First-principles data

V3Ru2Ga2 (R-3m, no. 166); r2SCAN; conventional cell volume (hexagonal axes): 283.8 Å³; number of formula units Z: 3
AuAg3In4 (P3m1, no. 156); CHGNet 0.3.0 (machine-learned potential); cell volume (8 atoms): 179.2 Å³
LiBaGa3N4 (P2/m, no. 10); r2SCAN; unit cell volume (Z = 2): 230.2 Å³; volume per atom: 12.79 Å³
Ga2Al2PN3 (Pmm2, no. 25); PBEsol; volume of the unit cell (Z = 1): 102.7 Å³
L12 Cu3Al (Pm-3m, no. 221); r2SCAN; unit-cell volume (Z = 1): 48.28 Å³
Ac2O3 (Cmcm, no. 63); r2SCAN; volume of the conventional unit cell (Z = 12): 1107 Å³
Co3Cu3Sn2 (R-3m); PET-OMat-S (machine-learned potential); unit cell volume (hexagonal axes): 329.9 Å³; number of formula units Z: 3; volume per atom: 13.74 Å³
PbZrO3 (P4mm, no. 99); PBEsol; conventional cell volume: 72.11 Å³; number of atoms in the cell: 5
WMo3N2 (Imm2); PET-OMat-S (machine-learned potential); cell volume: 147.0 Å³; number of atoms in the cell: 12
CuInSn2S4 (P2_1, no. 4); r²SCAN+rVV10; unit cell volume: 391.8 Å³; number of formula units Z: 2
LiAu(IO3)4 (P-1, no. 2); r²SCAN+rVV10; cell volume V (Z = 1): 265.1 Å³
Y3Zr4Pd8 (I4/mmm); r2SCAN; volume of the unit cell: 584.4 Å³; number of formula units Z: 2
HgZn4S3Te2 (R3m, no. 160); PBEsol; conventional cell volume (hexagonal axes, 30 atoms): 716.4 Å³
TiMo6 (C2/m, no. 12); r2SCAN; unit cell volume (14 atoms): 219.3 Å³; volume per atom: 15.66 Å³
Zn6SSe2Te3 (Pmm2, no. 25); PET-OMAD-S (machine-learned potential); volume of the unit cell: 294.4 Å³; number of atoms in the cell: 12; volume per atom: 24.53 Å³
K2AgSb (Cmcm); PBE; unit cell volume (Z = 4): 563.8 Å³
PdNiCuAl (I-4m2, no. 119); r2SCAN; volume of the unit cell: 99.85 Å³; number of atoms in the cell: 8; volume per atom: 12.48 Å³
Co7Sn4 (P-6m2, no. 187); PET-OMat-S (machine-learned potential); volume of the conventional unit cell (Z = 1): 161.8 Å³; volume per atom: 14.71 Å³
BaSr3P2Br2 (Cm); r2SCAN; unit cell volume: 533.8 Å³; number of formula units Z: 2; volume per atom: 33.36 Å³
Re4S5Te3 (Pm, no. 6); PBE+D3(BJ); cell volume: 237.7 Å³; number of formula units Z: 1; volume per atom: 19.81 Å³
HfNb3Al2C2 (P3m1, no. 156); PBE; unit cell volume: 120.7 Å³; number of formula units Z: 1
CsAu (P6_3/mmc, no. 194); r2SCAN; unit cell volume (8 atoms): 320.2 Å³
CdHg3S3Te (Pmm2, no. 25); PBE; unit cell volume: 188.7 Å³; number of atoms in the cell: 8; volume per atom: 23.59 Å³
Cd3Pb5O8 (Cm, no. 8); r2SCAN; cell volume V: 568.1 Å³; number of formula units Z: 2
La8Mg (I4/mmm, no. 139); r2SCAN; volume of the conventional unit cell (18 atoms): 639.4 Å³; volume per atom: 35.52 Å³
Sr2NBr (R-3m, no. 166); r2SCAN; conventional cell volume (hexagonal axes): 294.4 Å³; number of atoms in the cell: 12; volume per atom: 24.53 Å³
Ni2Ir13 (P-1, no. 2); r2SCAN; conventional cell volume: 207.0 Å³; number of formula units Z: 1
Lu2SbTe (P4/mmm, no. 123); PBEsol; cell volume V (Z = 1): 106.9 Å³
TiSn2Se6 (R-3, no. 148); rev-vdW-DF2; cell volume V (hexagonal axes, 27 atoms): 666.7 Å³
AuIn2Bi (R-3m, no. 166); r²SCAN+rVV10; volume of the unit cell (hexagonal axes, 72 atoms): 1902 Å³
KYSe2 (R-3m, no. 166); r²SCAN+rVV10; unit cell volume (hexagonal axes): 342.5 Å³; number of atoms in the cell: 12; volume per atom: 28.54 Å³
MgHg3SeTe3 (Cm); r2SCAN; unit cell volume: 531.9 Å³; number of formula units Z: 2